When Ca2Pd4InAs3 in P-4m2 is calculated with r2SCAN, the ΔEf is -0.77 eV per atom. We ran r2SCAN on a random alloy of ScGe0.233Si0.767 in Cmcm and found that its ΔEf is -0.87 eV per atom. When C7H6N2O3S2 in C2/c is calculated with r2SCAN+rVV10, the ΔEf is -0.34 eV per atom. We ran PBEsol on In2CuSb in Amm2 and found that its ΔEf is 0.07 eV per atom. When Hf4InAl in P-6m2 is calculated with HSE06, the ΔEf is -0.21 eV per atom. We ran r2SCAN+U on CsSrCrO4 in P21/m and found that its ΔEf is -2.40 eV per atom. When C5H11Cl2N3 in P21 is calculated with r2SCAN+rVV10, the ΔEf is -0.33 eV per atom. We ran HSE06+D3 on LiBeP in P63mc and found that its ΔEf is -0.69 eV per atom. When DyCdInCl6 in P-31c is calculated with r2SCAN+rVV10, the ΔEf is -1.88 eV per atom. When Co2PtNi3 in R-3m is calculated with PBEsol, the ΔEf is -0.03 eV per atom. We ran r2SCAN on SrCaSn6 in P4/mmm and found that its ΔEf is -0.36 eV per atom. When Ir2RhAl3 in Cmmm is calculated with PBEsol, the ΔEf is -0.98 eV per atom. When Hf3Sc2Zn in P4/mmm is calculated with PBEsol, the ΔEf is -0.02 eV per atom. We ran PET-OMat-S (machine-learned potential) on Ga8P2As4BiSb in I-42m and found that its ΔEf is -0.24 eV per atom. We ran r2SCAN on Ba8GaGe2 in C2/m and found that its ΔEf is -0.39 eV per atom. When Mo3WSSe7 in Pm is calculated with rVV10, the ΔEf is -0.61 eV per atom. When Rb2SeBr4 in I4/mmm is calculated with SevenNet-l3i5 (machine-learned potential), the ΔEf is -1.17 eV per atom. We ran PET-OMAD-S (machine-learned potential) on In2AlSb3 in C2/m and found that its ΔEf is 0.02 eV per atom. When EuScGe2O7 in C2 is calculated with r2SCAN, the ΔEf is -2.63 eV per atom. When Ga2AlAs3 in F222 is calculated with PET-OMat-S (machine-learned potential), the ΔEf is -0.02 eV per atom. When SrCaZn in P4/nmm is calculated with PET-MAD-S 1.6 (machine-learned potential), the ΔEf is -0.12 eV per atom. We ran SOGGA on Hf2ZrSe5Te in Cm (remark: doubtful: it includes the strain energy of another functional's geometry) and found that its ΔEf is -1.21 eV per atom. When Zr3B4 in Immm is calculated with HSE06 (remark: doubtful: it includes the strain energy of another functional's geometry), the ΔEf is -0.91 eV per atom. We ran r2SCAN on YRhGe in Pnma and found that its ΔEf is -1.05 eV per atom.